First-principles data

We ran r2SCAN on BaPd4Bi2 (space group I4/mcm) and found that its average interband ε₂ between 800 and 2500 nm is 20.

When Cu5Au (space group Cm) is calculated with r2SCAN, the average interband ε₂ between 800 and 2500 nm is 20.